Sn5SSe4 (R-3m) by PET-OMAD-S (machine-learned potential) -> unit cell volume (hexagonal axes) 772.2 Å³, number of formula units Z 3
rock-salt AgCl (Fm-3m) by PBE -> volume of the unit cell (8 atoms) 176.1 Å³
Al$_{2}$As$_{2}$Ga$_{4}$PSb$_{3}$ (P1) by HSE06 -> unit-cell volume (Z = 1) 304.1 Å³
Mg2Al2Se5 (P-3m1) by LDA -> unit cell volume (9 atoms) 204.0 Å³